First-principles data

| formula | space group | system | functional | remark | result |
|---|---|---|---|---|---|
| ZrTiAg | P4/mmm | - | HSE06 | - | softest optical mode frequency at q = 0 (negative if unstable) 83.62 cm⁻¹ |
| rhombohedral NaFeS3 | R-3, rhombohedral | (0001) plane strained biaxially by +2%, remaining dimensions unchanged | PET-MAD-S 1.6 (machine-learned potential) | doubtful: it relaxed to a cell whose proportions differ from the given one's by over 8% | softest optical mode frequency at q = 0 (negative if unstable) 61.29 cm⁻¹ |
| cubic SrFeO3 | - | under uniaxial strain of +4.5% in the [001] direction, other dimensions fixed | MACE-MPA-0 (machine-learned potential) | - | softest optical mode frequency at q = 0 (negative if unstable) 92.50 cm⁻¹ |
| Sr2ScO3Cl | P4/nmm | -3% uniaxial strain along [110] | PBEsol | - | softest optical mode frequency at q = 0 (negative if unstable) 47.30 cm⁻¹; average high-frequency dielectric constant 3.929; n∞ (orientational average) 1.982 |